Computed values

| Crystal | Symmetry | System | Functional | Remark | Result |
|---|---|---|---|---|---|
| trigonal Mo3Se4Te2 | P-3m1 | - | rVV10 | without LO-TO splitting | highest optical phonon frequency at Γ 277 cm⁻¹ |
| trigonal InGeCrF6 | P3 | +1.5% uniaxial strain along [11-20] | DFT-LDA | - | magnetic moment 0.3 μB per atom |